{"formula": "K4CdAs2", "sg": "R-3m", "xc": "PET-MAD-S 1.6+D3(BJ) (machine-learned potential)", "cell volume (hexagonal axes) [Å³]": 784.1, "number of formula units Z": 3}
{"formula": "Al2Cu2PtRhTi2", "sg": "P-4m2, tetragonal", "xc": "r2SCAN", "volume of the unit cell [Å³]": 112.4, "number of formula units Z": 1}
{"formula": "PaFeNi2O6", "sg": "R3, rhombohedral", "xc": "r2SCAN+U", "volume of the conventional unit cell (hexagonal axes) [Å³]": 339.9, "number of formula units Z": 3}
{"formula": "Sc2OSeTe", "sg": "R3m", "xc": "MACE-MPA-0 (machine-learned potential)", "unit cell volume (hexagonal axes) [Å³]": 298.2, "number of atoms in the cell": 15}